We ran DFT-PBEsol on Cu2Fe2Co2Sn3Ge (space group Pmm2) and found that its energy of mixing from CuFeCoGe2 and CuFeCoSn2 in the Pmma structure is 19.11 meV/atom, its Poisson's ratio (Hill average) is 0.279, its longitudinal speed of sound in a polycrystal is 5.101 km/s, its transverse speed of sound in a polycrystal is 2.823 km/s and its elastic Debye temperature is 384.8 K.